Calculated properties

When tetragonal LuVSe4 (space group #141) is calculated with PET-OMAD-S+D3(BJ) (machine-learned potential), the cell volume V (24 atoms) is 601.1 Å³.
We ran r²SCAN+rVV10 on monoclinic ArSe2 (space group #4) and found that its cell volume V is 2216 Å³ and its number of formula units Z is 24.
We ran r²SCAN on defect chalcopyrite HgGa2Se4 (space group I-4) and found that its cell volume V (Z = 2) is 366.1 Å³.
When Au2SO4 (space group Fddd) is calculated with r²SCAN+D3(BJ), the cell volume V (56 atoms) is 899.3 Å³.
When cubic CdHg3S4 (space group #215) is calculated with r²SCAN, the cell volume V is 207.9 Å³ and the number of formula units Z is 1.
When Y3LuGa3B (space group Cm) is calculated with GGA-PBEsol, the cell volume V is 335.5 Å³ and the number of formula units Z is 2.
We ran PET-OMat-S (machine-learned potential) on tetragonal WO2S (space group #123) and found that its cell volume V (Z = 1) is 70.66 Å³ and its volume per atom is 17.66 Å³.
When orthorhombic TiTaAl4 (space group #74) is calculated with MACE-MPA-0 (machine-learned potential), the cell volume V is 381.4 Å³ and the number of formula units Z is 4.